r2SCAN predicts that Al1 Cu1 Mg14 (space group No. 187) has a resistivity times mean free path along worst axis of 15.5 ×10⁻¹⁶ Ω m².

r2SCAN gives Ga2 Ge1 La2 (space group No. 12) a plasma frequency of 2.54 eV, a rms Fermi velocity of 3.34 ×10⁵ m/s, a resistivity times mean free path of 27.3 ×10⁻¹⁶ Ω m², a lowest plasma frequency of 2.39 eV, a highest plasma frequency of 2.73 eV and a resistivity times mean free path along best axis of 23.5 ×10⁻¹⁶ Ω m².

PBEsol predicts that Ag1 Hg2 Pt2 (space group No. 166) has a volume of 17.6 Å³ per atom.

TM gives Hg substituting for Al (Hg$_\text{Al}$) (site 2 of 6) in Ag1 Al6 Cu3 (space group No. 156) (substitution level 1/18) (remark: doubtful: it includes the strain energy of another functional's geometry) a substitution energy of 0.17 eV.

r²SCAN+rVV10 shifted to the HSE06 gap gives Br2 Cl1 Pb1 Tl1 (space group No. 63) a refractive index at long wavelengths of 2.19, an electronic permittivity of 4.81, a refractive index at 589 nm of 2.30, a birefringence at long wavelengths of 0.115, a birefringence at 589 nm of 0.143 and a Abbe number of 15.

r²SCAN+rVV10 gives BaYb2I6 (space group P-31m) an energy of formation of -1.80 eV per atom.

r2SCAN predicts that Cu1 Pd1 Sr1 (space group No. 187) has an absorption of a small sphere in water (400 to 700 nm) of 20 μm²/μm³ and an absorption of a small sphere in water (700 to 1350 nm) of 9.0 μm²/μm³.

r²SCAN+rVV10 shifted to the HSE06 gap gives Cd2 Rb2 S1 Se2 (space group No. 12) a refractive index at 589 nm (at 17° from c) of 2.26, a refractive index at 589 nm (at 15° from a) of 2.39 and a refractive index at 589 nm (along b) of 2.40.

r2SCAN predicts that rhodium triarsenide (RhAs$_{3}$) (space group No. 204) has a shear modulus of 84.0 GPa, a Young's modulus of 207 GPa, a Poisson ratio of 0.23, a density of 7.09 g/cm³, a hydrostatic bulk modulus of 128 GPa and a universal anisotropy index of 0.02. Experimentally, it has a density of 7.21 g/cm³ (skutterudite, 298 K, X-ray density) and a bulk modulus of 130 GPa (skutterudite).

r2SCAN gives alpha-PbO2-type germanium dioxide (at 600 kelvin) a cubic forces at classical thermal displacements percent of harmonic of 15, a four phonon percent of heat carrying phonons scattering of 4 and a tunnelling percent of conductivity of 6.

r2SCAN gives Tl2HfSi3O9 (space group P63/m) an energy above hull of 0.0 meV/atom, a cohesive energy of 6.13 eV/atom, a density of 6.24 g/cm³ and a formation energy with spin-orbit coupling of -2.767 eV/atom.

r²SCAN+SOC predicts that Mg2Pd3Sn2 (space group R3m) (remark: doubtful: it includes the strain energy of another functional's geometry) has an energy of formation of -0.64 eV per atom.

r²SCAN shifted to the HSE06 gap predicts that CsIn3F10 (space group Pmma) has a refractive index at 589 nm (along a) of 1.50, a refractive index at 589 nm (along b) of 1.52 and a refractive index at 589 nm (along c) of 1.51.

r2SCAN gives Cr2 Mn1 V1 (space group No. 139) a plasma frequency of 3.38 eV, a rms Fermi velocity of 5.36 ×10⁵ m/s, a resistivity times mean free path of 24.2 ×10⁻¹⁶ Ω m², a lowest plasma frequency of 2.89 eV, a highest plasma frequency of 3.60 eV and a resistivity times mean free path along best axis of 21.5 ×10⁻¹⁶ Ω m².

r²SCAN+rVV10 predicts that Ba3MnUS6 (space group R-3c) has a distance to the next valence band of its spin of 0.13 eV.

r²SCAN+rVV10 gives Br2 I1 Zn1 (space group No. 1) an energy above hull of 34 meV/atom, a cohesive energy of 2.25 eV/atom, a density of 4.44 g/cm³ and a formation energy with spin-orbit coupling of -0.721 eV/atom.

PBEsol+DMFT at 600 K with a fixed double counting gives C4 Mn1 Nb4 (space group No. 87) (double counting: fixed, bands: pbesol, kelvin: 600) a magnetic ions' share of the states at the poorer edge of the gap by DMFT, taken as 0 if there is no gap or a wide band sets it of 0.00 %.

r2SCAN gives Bi1 O5 Sr2 Zn1 (space group No. 36) an electrons per atom (filled shells, Bi 6s) of 1.5, a band centre from the Fermi level (filled shells, Bi 6s) of -9.53 eV, an electrons per atom (filled shells, Bi 6p) of 1.3, a band centre from the Fermi level (filled shells, Bi 6p) of -4.99 eV, an electrons per atom (filled shells, Zn 3d) of 9.9 and a band centre from the Fermi level (filled shells, Zn 3d) of -5.74 eV.

r2SCAN predicts that Co1 Rh1 V2 (space group No. 123) has a resistivity times mean free path along worst axis of 12.4 ×10⁻¹⁶ Ω m².

RS-DDH gives CuNbO3 (space group C2/m) a calculated band gap of 2.62 eV. Experiment gives it a band gap of 2.0 eV (monoclinic).

SevenNet-0 (machine-learned potential) predicts that ordered BaSe$_{0.25}$Te$_{0.75}$ (space group No. 65) (biaxial ε$_{∥}$ = -1.6%, (001) plane) has a volume of 41.1 Å³ per atom.

r2SCAN predicts that Al1 Ni2 Tb2 (space group No. 71) (remark: without LO-TO splitting) has a top optical phonon of 300 cm⁻¹.

r²SCAN+SOC gives valence-band holes in elpasolite-type (NH$_{4}$)$_{2}$NaAlF$_{6}$ (remark: The holes are so heavy that they may hop rather than move in bands, which the calculation assumes) a Seebeck coefficient at 300 K (doping 1e+18 per cm³) of 843 μV/K, a Seebeck coefficient at 300 K (doping 1e+19 per cm³) of 644 μV/K, a Seebeck coefficient at 300 K (doping 1e+20 per cm³) of 446 μV/K and a Seebeck coefficient at 300 K (doping 1e+21 per cm³) of 247 μV/K.

r2SCAN gives Ba4As2Te (space group I-42d) a volume of 37.5 Å³ per atom.